Computed values

| crystal | space group | case | functional | remark | result |
|---|---|---|---|---|---|
| Th3P4-type Th₃Sb₄ | - | - | r2SCAN+rVV10 | - | absolute value of the nuclear quadrupole coupling constant of antimony 40.2 MHz; highest Sb NQR frequency 12.0 MHz |
| m-zirconium(IV) oxide | - | germanium substituting for zirconium adjacent to strontium substituting for zirconium | HSE06 | the host may rearrange around Ge_Zr–Sr_Zr(0) | (0/2-) transition level above the valence band 1.57 eV; (0/2-) transition level below the conduction band 3.64 eV |
| Cu3AsTe4 | I-42m | +4.5% shear strain between [110] and [001] | HSE12s | - | calculated E_gap 0.0 eV |
| ordered TiPtGe₀.₅Si₀.₅ | R3m | -3% biaxial strain in the (0001) plane | PBEsol | - | minimum optical phonon frequency ω_min at the Γ point (imaginary modes negative) 63.83 cm^-1 |